Q: What does DFT-HSE06 give for Ti2VSi3 [Amm2]?
A: The elastic Debye temperature is 632.2 K.

Task: estimate the DFT-HSE06 result for cubic Sr8MnFe7O24 [Pm-3m, No. 221].
Answer: calculated band gap 0.00 eV

Q: What does DFT-r2SCAN give for La2Pd4Sb3As [P-4m2]?
A: The field gradient Vzz (La) is 1.05 ×10²¹ V/m², the field gradient's asymmetry (La) is 0.47, the quadrupole coupling size (La) is 5.25 MHz, the highest NQR line (La) is 1.10 MHz, the field gradient Vzz (As) is -11.7 ×10²¹ V/m² and the field gradient's asymmetry (As) is 0.00.

Q: What does r2SCAN+U give for SrCrF6 [R-3]?
A: The Curie temperature is 2.1 K, the mean field temperature is 2.7 K, the Curie Weiss temperature is 2.7 K, the magnon bandwidth is 0.94 meV, the spin wave stiffness is 3.5 meV Å² and the exchange stiffness is 0.02 pJ/m.

Task: estimate the r2SCAN+rVV10 with HSE06 band edges result for Mo on the Bi site (MoBi) in tetragonal BiF5 [I4/m, No. 87] (remark: further charges may be stable).
Answer: unpaired electrons (charge +1) 0.00 and unpaired electrons (charge 0) 1

Task: estimate the r2SCAN+rVV10 result for a-Si0.61Y0.39O1.451N0.236 (remark: a learned potential made the glass; this method failed its lab check; its conductivities tend to be low).
Answer: Allen-Feldman thermal conductivity (100 K) 0.402 W/(m K), Allen-Feldman thermal conductivity (150 K) 0.549 W/(m K), Allen-Feldman thermal conductivity (200 K) 0.650 W/(m K), Allen-Feldman thermal conductivity (250 K) 0.722 W/(m K), Allen-Feldman thermal conductivity (400 K) 0.847 W/(m K) and Allen-Feldman thermal conductivity (500 K) 0.891 W/(m K)

Q: What does DFT-r2SCAN give for the (101) surface of tetragonal SrTiO3 [I4/mcm] (ending in half a plane of SrO3 over Ti, SrO3 and Ti, from the bulk band edges)?
A: The surface electron affinity is 3.88 eV.
In experiments on SrTiO3 (Pm-3m), the surface electron affinity is 3.9 eV.

Task: estimate the DFT-HSE06 result for hexagonal Na2AgInSe2 [P-6m2, No. 187].
Answer: formation energy -0.52 eV per atom

Task: estimate the DFT-r2SCAN result for triclinic MgAg5Au4 [P-1, No. 2].
Answer: states at the Fermi level 0.26 per eV per atom

Task: estimate the DFT-r2SCAN result for tetragonal Sr2Au4In3Sn [P-4m2, No. 115].
Answer: reflectance (450 nm) 59 %, reflectance (550 nm) 68 %, reflectance (633 nm) 72 % and reflectance (650 nm) 72 %

Task: estimate the DFT-HSE06 result for MgO [P42/mnm].
Answer: calculated smallest direct gap 5.032 eV
Experimentally, MgO (Fm-3m) has a band gap of 7.7 eV (approximate).

Q: What does DFT-PBEsol give for tetragonal U2AsPS2 [P4/nmm, No. 129] (superlattice with 1/1 periodicity)?
A: The volume is 18.5 Å³ per atom.